Calculated properties

HSE06 gives Al on Sc's site next to a vacancy of Sc in cubic Sc2O3 [Ia-3] (remark: the host may rearrange around Al_Sc–v_Sc(+1)) a (+1/0) donor level above the valence band of 1.03 eV and a donor ionization energy (+1/0) of 4.66 eV.

r2SCAN+DMFT at 600 K with a fixed double counting predicts that Tl$_3$Cu$_8$Co$_2$S$_8$ [I4/mmm, No. 139] (double counting: fixed, bands: r2scan, kelvin: 600) has a magnetic-ion share of the DMFT DOS at the gap edge where that share is smaller (0 if gapless or if a wide band sets the gap) of 0.00 %.

r2SCAN predicts that Pd4Cu5As [C2/m] has a resistivity–mean free path product along the worst axis of 24.1 ×10⁻¹⁶ Ω m².

Meep, on r2SCAN predicts that NaCd$_4$As$_3$ [R-3m, No. 166] has an ER of the wire-grid polarizer (WGP) at 365 nm of 33.5 dB and a wire-grid polarizer transmittance at 365 nm of 64 %.

r2SCAN gives amorphous Si82Mg18 oxide (remark: a learned potential made the glass) a formation energy of -2.902 eV/atom.

PBEsol predicts that BaIn$_2$H$_2$ [P-3m1, No. 164] has an elastic stiffness constant C$_{33}$ of 42.98 GPa, an elastic stiffness constant C$_{44}$ of 34.16 GPa, a Poisson's ratio from the Hill-averaged bulk and shear moduli of 0.169, an isotropic aggregate V$_P$ of 3.642 km s⁻¹, a shear sound speed (polycrystalline) of 2.298 km s⁻¹ and a Debye temperature from elastic wave velocities of 276.9 K.

r2SCAN gives a Zr vacancy defect (v$_{Zr}$) in O-Zr glass (33.3 at.% Zr, balance O) (mean over sites, Fermi level at the valence band's top, against ω-Zr) (remark: the same calculation in HSE06 failed its lab check; a learned potential made the glass) an E$_f$ (q = -2) of 15.37 eV, an E$_f$ (q = -3) of 16.83 eV and an E$_f$ (q = -4) of 17.95 eV.

r2SCAN predicts that Sm$_2$OSeF$_2$ [P6$_3$/m, No. 176] (remark: 4f levels left out) has a pressure coefficient of the band gap dE_g/dP of -7.0 meV/GPa, a computed volume deformation potential of the band gap a$_V$ of 0.65 eV, a computed dE_g^dir/d ln V of 0.57 eV and a hydrostatic bulk modulus of 93.3 GPa.

PBEsol predicts that BaY$_3$Pd [Pm-3m, No. 221] has a Poisson's ratio from the Hill-averaged bulk and shear moduli of 0.302, an isotropic aggregate V$_P$ of 3.811 km s⁻¹, a shear sound speed (polycrystalline) of 2.029 km s⁻¹ and a Debye temperature from elastic wave velocities of 208.7 K.

r2SCAN predicts that Fe$_3$Ni$_3$Pd$_2$ [Pmmm, No. 47] has a density of states at the Fermi energy of 0.55 per eV per atom.

r2SCAN gives SrCaAg [Cmcm, No. 63] a nearest-neighbour Ca–Ag distance of 3.10 Å and a nearest-neighbour Sr–Ag distance of 3.34 Å.

r2SCAN predicts that Ta$_6$MnSn$_2$ [P-62m, No. 189] has a net magnetization of 0.09 Bohr magnetons per atom.

r2SCAN gives HfCr$_2$CP [Cmcm, No. 63] a net magnetization of 0.14 Bohr magnetons per atom.

HSE06 gives Fe$_5$W(PO$_4$)$_6$ [P1, No. 1] a size of the largest magnetic moment inside any iron atomic sphere of 4.07 μB and a size of the largest magnetic moment inside any tungsten atomic sphere of 0.42 μB.

PBEsol+DMFT at 600 K with a fixed double counting, paramagnetic predicts that LuMnCoSi$_2$ [P4/nmm, No. 129] (double counting: fixed, bands: pbesol, kelvin: 600) has a DMFT spectral gap in the paramagnetic state of 0.0 eV, a long-lived local magnetic moment (DMFT) of 1.94 μB and a DMFT instantaneous local magnetic moment of 2.62 μB.

r2SCAN predicts that Pd4AuSb [C2/m] has a 4d-projected electron count per Pd site in the occupied bands of 9.4, a mean energy of the filled palladium 4d states measured from the Fermi level of -2.66 eV, a 5d-projected electron count per Au site in the occupied bands of 9.7, a mean energy of the filled gold 5d states measured from the Fermi level of -4.47 eV, a 5s-projected electron count per Sb site in the occupied bands of 1.6 and a mean energy of the filled antimony 5s states measured from the Fermi level of -10.19 eV.